Calculated properties

crystal & space group & system & theory & remark & result \\
\hline
Ba$_3$NiO$_4$ & R-3c & Na-on-Ni substitution, site fraction 1/4 & DFT (PBEsol) & - & net spin magnetic moment per cell 7 μB; maximum site-projected spin moment 1.365 μB \\
In$_7$P$_5$Sb$_2$ & R3m & neutral In-site vacancy (site 2 of 7), 42-atom supercell & r2SCAN+D3(BJ) & doubtful: the moment doesn't fit the electron count, so bands are partly filled on this k-mesh & net spin magnetic moment per cell 2.111 μB; maximum site-projected spin moment 0.358 μB \\
tetragonal WO3 & P4/ncc & Rh substituting for W, 25% Rh & SCAN & - & net spin magnetic moment per cell 2.92 μB; maximum site-projected spin moment 1.081 μB \\
CrNi$_7$ & P-6m2 & Pd-on-Ni substitution (site 3 of 3), site fraction 1/21 & HISS & doubtful: the cells may be in different spin or electronic states, so their differences needn't come from the stated change & net spin magnetic moment per cell 29.47 μB \\
Hf$_2$TiSiC$_4$ & P3m1 & In-on-Ti substitution, site fraction 1/4 & DFT-LDA & doubtful: the moment doesn't fit the electron count, so bands are partly filled on this k-mesh & net spin magnetic moment per cell 0.781 μB; maximum site-projected spin moment 0.061 μB \\
ordered Mg$_{0.5}$Cd$_{0.5}$Se & P-4m2 & P-on-Se substitution, site fraction 1/16 & DFT (PBEsol) & - & net spin magnetic moment per cell 0.974 μB; maximum site-projected spin moment 0.239 μB \\
Ca$_2$LuSbO$_6$ & R-3 & neutral Ca-site vacancy, 40-atom supercell & DFT (PBEsol) & - & net spin magnetic moment per cell 2 μB; maximum site-projected spin moment 0.206 μB \\
cadmium indate & I4$_1$/amd & vanadium-on-In substitution, site fraction 1/8 & r2SCAN meta-GGA & doubtful: the moment doesn't fit the electron count, so bands are partly filled on this k-mesh & net spin magnetic moment per cell 1.889 μB; maximum site-projected spin moment 1.571 μB \\